ZnCd$_{3}$SeS$_{2}$Te in Cm
functional: r²SCAN+D3(BJ)-ATM
unit cell volume: 425.5 Å³
number of formula units Z: 2

OsAs$_{2}$P$_{2}$ in P2$_{1}$/c
functional: r²SCAN
conventional cell volume (10 atoms): 171.1 Å³